Calculated properties

## Ta6Si5 (space group Ibam, orthorhombic)
r²SCAN results
minimum Grüneisen parameter of zone-center modes above 50 cm⁻¹: 1.13
Grüneisen parameter γ of the highest Γ-point mode: 1.42
pressure coefficient of the highest zone-center phonon frequency: 3.18 cm⁻¹ per GPa
maximum phonon frequency ω_max at the Gamma point (no NAC): 482 cm^-1
pressure coefficient of the highest-frequency Raman mode: 3.18 cm⁻¹ per GPa
bulk modulus K under hydrostatic loading: 215 GPa